Simulation summary

r²SCAN+rVV10 gives triclinic C36H44 (P-1, no. 2) an elastic constant (C11) of 34.8 GPa, an elastic constant (C12) of 13.9 GPa, an elastic constant (C13) of 7.2 GPa, an elastic constant (C22) of 18.6 GPa, an elastic constant (C23) of 7.6 GPa and an elastic constant (C33) of 24.4 GPa.
r²SCAN predicts that orthorhombic Fe2TaB (Cmcm, no. 63) has an elastic constant (C44) of 163 GPa, an elastic constant (C55) of 194 GPa and an elastic constant (C66) of 203 GPa.
r²SCAN+rVV10 gives tetragonal silicon diselenide (SiSe2) (I4/mcm, no. 140) (remark: elastically unstable) an elastic constant (C11) of 7.6 GPa, an elastic constant (C12) of 11.9 GPa, an elastic constant (C13) of 5.6 GPa, an elastic constant (C33) of 108 GPa, an elastic constant (C44) of 9.6 GPa and an elastic constant (C66) of 10.4 GPa.
r²SCAN predicts that Ta10W (C2/m) has an elastic constant (C44) of 65.5 GPa, an elastic constant (C55) of 63.6 GPa, an elastic constant (C66) of 71.0 GPa, an elastic constant (C15) of -4.2 GPa, an elastic constant (C25) of 5.9 GPa and an elastic constant (C35) of -4.6 GPa.
r²SCAN gives monoclinic Sn5Co3Ge (C2/m, no. 12) an elastic constant (C44) of 41.1 GPa, an elastic constant (C55) of 57.0 GPa, an elastic constant (C66) of 33.1 GPa, an elastic constant (C15) of -26.0 GPa, an elastic constant (C25) of 27.9 GPa and an elastic constant (C35) of -23.0 GPa.
r²SCAN predicts that orthorhombic CoSbSe (Pmn21, no. 31) has an elastic constant (C44) of 99.7 GPa, an elastic constant (C55) of 61.4 GPa and an elastic constant (C66) of 86.1 GPa.
r²SCAN predicts that Ba6ZnRu2O12 (C2/m) has an elastic constant (C46) of 0.2 GPa.
r²SCAN gives SrNi2Ge2 (I4/mmm) an elastic constant (C11) of 167 GPa, an elastic constant (C12) of 26.9 GPa, an elastic constant (C13) of 47.4 GPa, an elastic constant (C33) of 84.8 GPa, an elastic constant (C44) of 40.5 GPa and an elastic constant (C66) of 27.5 GPa.